Computed values

formula & symmetry & theory & remark & largest atomic magnetic moment [μ_B] & saturation magnetic polarisation J_s [T] \\
\hline
Cs4CoFe4AlGe6O24 & P-1, triclinic & r2SCAN+U & the magnetic order is undecided & 3.76 & 0.10 \\